Computed values

When BaZn2O3 (Immm) is calculated with r2SCAN, the field gradient Vzz (Ba) is 7.44 ×10²¹ V/m², the field gradient's asymmetry (Ba) is 0.31, the quadrupole coupling size (Ba) is 42.4 MHz, the highest NQR line (Ba) is 21.6 MHz, the field gradient Vzz (Zn) is 1.45 ×10²¹ V/m² and the field gradient's asymmetry (Zn) is 0.04.

We ran HSE06 on Ge2Bi2S2Te3 (R3m) (biaxially strained by -0.8% in the (0001) plane) and found that its calculated band gap is 0.71 eV.